Calculations on 3R-niobium disulfide (R3m, rhombohedral) with r2SCAN+rVV10 yield a volume of 20 Å³/atom. With r2SCAN, we obtain for Ag2Ca2In (C2/c, monoclinic) a resistivity times mean free path along worst axis of 26.7 ×10⁻¹⁶ Ω m². Calculations on Ca2S5ZnZr (Cmc2_1, orthorhombic) with r2SCAN yield an elastic constant (C11) of 130 GPa, an elastic constant (C12) of 26.0 GPa, an elastic constant (C13) of 19.3 GPa, an elastic constant (C22) of 99.5 GPa, an elastic constant (C23) of 31.1 GPa and an elastic constant (C33) of 47.5 GPa. Calculations on the (110) face of AlAs3In2 (C222_1, orthorhombic) (slab thickness = 5.6 Å) with r2SCAN (remark: doubtful: the cells may differ in a second way, such as a distortion that only some of them made, so their differences needn't come from the stated change) yield a surface ionization energy of 4.6 eV. With r2SCAN+rVV10, we obtain for InSiTe3 (C2/m, monoclinic) a vibrational free energy (50 K) of 25 meV/atom, a vibrational free energy (100 K) of 19 meV/atom, a vibrational free energy (200 K) of -8 meV/atom, a vibrational free energy (298 K) of -46 meV/atom, a vibrational free energy (600 K) of -205 meV/atom and a vibrational free energy (1000 K) of -475 meV/atom. With r2SCAN+rVV10, we obtain for K4Se8UY3 (R-3m, rhombohedral) a mean Bader charge (K) of 0.80 e, a mean Bader charge (Y) of 1.97 e, a mean Bader charge (U) of 1.86 e and a mean Bader charge (Se) of -1.37 e. With r2SCAN, we obtain for P2Pd5Y (Immm, orthorhombic) a states at the Fermi level per eV per atom of its element (Y 4d) of 0.47, a states at the Fermi level per eV per atom of its element (Pd 4d) of 0.40 and a states at the Fermi level per eV per atom of its element (P 3p) of 0.49. With r2SCAN+rVV10, we obtain for Im-3m Li(100) on Fd-3m ScNi2(100) a work of separation of 2.13 J/m², a shortest distance across of 2.58 Å and a contact potential of -1.27 eV. Calculations on F5PuZn (C2/c, monoclinic) with r2SCAN+U yield a field gradient Vzz (Zn) of -4.24 ×10²¹ V/m², a field gradient's asymmetry (Zn) of 0.80, a quadrupole coupling size (Zn) of 12.5 MHz and a highest NQR line (Zn) of 3.42 MHz. Calculations on CoNSbSr2 (P4/mmm, tetragonal) with r2SCAN yield a formation energy of -0.8 eV/atom. Calculations on Al2SSe2 (I4_1md, tetragonal) with PBEsol yield a lowest optical phonon at the zone centre (negative if imaginary) of 62.77 cm⁻¹, a mean electronic relative permittivity of 4.858, a mean lattice thermal conductivity at 300 K of 2.884 W/(m K), a lattice thermal conductivity across the c axis at 300 K of 2.996 W/(m K), a mean lattice thermal conductivity at 300 K with a single isotope of each element of 2.914 W/(m K) and a long-wavelength refractive index (mean over directions) of 2.204. Calculations on O4PtSn (P2/m, monoclinic) with r2SCAN yield a shear modulus of 92 GPa and a Young's modulus of 241 GPa. Calculations on AgCd2InS4 (I-42m, tetragonal) with r2SCAN yield a mean static permittivity of 9.2, a mean polar phonon of 35 meV and a mean phonon of 22 meV. Calculations on the (001) surface of ScMnSi2 (Pbam) (ending in 2 Si over Sc2Mn3) with r2SCAN yield a work function of 4.8 eV. Calculations on interstitial Ge in Bi2GeO5 (Cmc21) with HSE06 (remark: further charges may be stable) yield an emission width at 300 K (hole capture at charge +3) of 0.73 eV. With r2SCAN+rVV10, we obtain for amorphous Y2O3-doped ZrO2 (18.3 mol% Y2O3) (remark: a learned potential made the glass; this method failed its lab check; its conductivities tend to be low) a Allen-Feldman thermal conductivity at 300 K of 1.01 W/(m K) and a thermal diffusivity at 300 K of 0.411 mm²/s. Calculations on Co5Ni12Y2 (R-3m, rhombohedral) with r2SCAN yield a nearest neighbours (Co–Co) of 2.35 Å, a nearest neighbours (Co–Ni) of 2.35 Å and a nearest neighbours (Y–Ni) of 2.94 Å. Calculations on O7Rb2SrTa2 (I4/mmm, tetragonal) with r2SCAN yield a bulk over shear modulus of 1.82, a longitudinal sound speed of 5.00 km/s, a transverse sound speed of 2.82 km/s, a mean sound speed of 3.14 km/s, a Debye temperature of 378 K and a minimum lattice thermal conductivity of 0.97 W/(m K). Calculations on F12Fe3Rb4 (C2/m, monoclinic) with r2SCAN+U yield a volume of 15 Å³/atom. With rev-vdW-DF2, we obtain for Ge2SeS (Pm) a formation energy of -0.3 eV/atom. Calculations on Cd3HgS3Se (R3m, rhombohedral) with LDA yield an electron effective mass of 0.04 m_e. With r2SCAN, we obtain for Ge6MnRu3 (Pcc2, orthorhombic) a volume of 15 Å³/atom. With r2SCAN, we obtain for MoMnRh6 (P4/mmm) a quadrupole coupling size (Mn) of 1.51 MHz and a highest NQR line (Mn) of 0.453 MHz. With r2SCAN+D3(BJ), we obtain for HfSe4Ti (C2, monoclinic) a formation energy of -1.4 eV/atom.